Calculated properties

We ran r²SCAN + SOC on electrons in CsLaS2 (R-3m) and found that its Seebeck coefficient at 300 K (doping 1e+18 per cm³) is -535 μV/K, its Seebeck coefficient at 300 K (doping 1e+19 per cm³) is -338 μV/K, its Seebeck coefficient at 300 K (doping 1e+20 per cm³) is -156 μV/K and its Seebeck coefficient at 300 K (doping 1e+21 per cm³) is -42 μV/K.
When holes in HgCd2Te2Se (Cmc21) is calculated with r²SCAN + SOC (remark: The undoped crystal's own electrons and holes change the coefficient by 10 μV/K or more up to 10¹⁸ per cm³ at 600 K and up to 10¹⁹ at 900 K, and the second set's often at heavier doping and lower temperature too. Those values, of which some even have their sign reversed, hang on the gap, and on giving electrons and holes the same relaxation time. r2SCAN usually makes a gap too narrow. HSE06 gives these bands a gap of 0.78 eV), the Seebeck coefficient at 300 K (doping 1e+18 per cm³) is 464 μV/K, the Seebeck coefficient at 300 K (doping 1e+19 per cm³) is 276 μV/K, the Seebeck coefficient at 300 K (doping 1e+20 per cm³) is 119 μV/K and the Seebeck coefficient at 300 K (doping 1e+21 per cm³) is 32 μV/K.